DFT results

DFT (PBE) predicts that BaSb2 in C2/m, no. 12 has a volume of the conventional unit cell of 224.6 Å³ and a number of formula units Z of 2. PET-OMAD-S (machine-learned potential) predicts that Nb2Rh2InSb in I-42d has a volume of the conventional unit cell (24 atoms) of 459.2 Å³ and a volume per atom of 19.13 Å³. DFT-LDA predicts that Cr2AsTe6 in P-31m, no. 162 has a volume of the conventional unit cell of 218.5 Å³ and a number of atoms in the cell of 9. MACE-MPA-0 (machine-learned potential) gives Au7Ge in Fm-3m, no. 225 a volume of the conventional unit cell (32 atoms) of 582.7 Å³ and a volume per atom of 18.21 Å³. r2SCAN+rVV10 gives CuBS2 in I-42d, no. 122 a volume of the conventional unit cell (Z = 4) of 223.0 Å³. r2SCAN meta-GGA gives wurtzite CdTe in P63mc a volume of the conventional unit cell of 141.5 Å³, a number of formula units Z of 2 and a volume per atom of 35.37 Å³. rev-vdW-DF2 predicts that WMoSe4 in Cm has a volume of the conventional unit cell of 246.8 Å³ and a number of atoms in the cell of 12. r2SCAN meta-GGA predicts that Rb3Sb2Br9 in P-3m1, no. 164 has a volume of the conventional unit cell of 520.4 Å³ and a number of formula units Z of 1. r2SCAN meta-GGA gives Na3Ta8N12 in C2/m, no. 12 a volume of the conventional unit cell (Z = 2) of 526.7 Å³. r2SCAN+D3(BJ) predicts that SnWMoSe5S in Cm, no. 8 has a volume of the conventional unit cell of 398.2 Å³ and a number of formula units Z of 2. r2SCAN+U predicts that CuNi8Rh15O32 in Cm, no. 8 has a volume of the conventional unit cell (112 atoms) of 1226 Å³ and a volume per atom of 10.95 Å³. MS-B86bl gives HfZr3Pt2 in P4mm, no. 99 a volume of the conventional unit cell of 117.8 Å³ and a number of formula units Z of 1. HSE06 hybrid DFT predicts that In4PAs3 in C2/m, no. 12 has a volume of the conventional unit cell of 356.4 Å³, a number of atoms in the cell of 16 and a volume per atom of 22.28 Å³. HSE06 hybrid DFT predicts that TlAt in Fm-3m, no. 225 has a volume of the conventional unit cell (Z = 4) of 374.7 Å³. PET-OMAD-S (machine-learned potential) predicts that SnGe5S2Te4 in Cm, no. 8 has a volume of the conventional unit cell (24 atoms) of 595.3 Å³ and a volume per atom of 24.81 Å³. r2SCAN meta-GGA predicts that Tc2Os7C in P-6m2 has a volume of the conventional unit cell of 131.8 Å³ and a number of formula units Z of 1. WC predicts that Zn2Cd2S3Se in Pmm2, no. 25 has a volume of the conventional unit cell of 180.4 Å³, a number of formula units Z of 1 and a volume per atom of 22.55 Å³. r2SCAN meta-GGA predicts that CaSn2Ge2O9 in C2, no. 5 has a volume of the conventional unit cell of 381.2 Å³, a number of atoms in the cell of 28 and a volume per atom of 13.61 Å³. PET-OMat-S (machine-learned potential) gives Al2HfN in Immm, no. 71 a volume of the conventional unit cell (Z = 2) of 114.3 Å³. r2SCAN+rVV10 predicts that LaC9 in P-3m1, no. 164 has a volume of the conventional unit cell of 207.8 Å³ and a number of formula units Z of 2. r2SCAN meta-GGA predicts that Mn2CuGe in P4/mmm, no. 123 has a volume of the conventional unit cell of 55.44 Å³ and a number of atoms in the cell of 4. DFT (PBEsol) gives Zn2Si in Fm-3m a volume of the conventional unit cell (12 atoms) of 196.9 Å³ and a volume per atom of 16.41 Å³. DFT-LDA predicts that CoPd2NiSi4 in Pm has a volume of the conventional unit cell (8 atoms) of 102.9 Å³. r2SCAN meta-GGA gives tetragonal FeSe a volume of the conventional unit cell of 89.16 Å³ and a number of atoms in the cell of 4.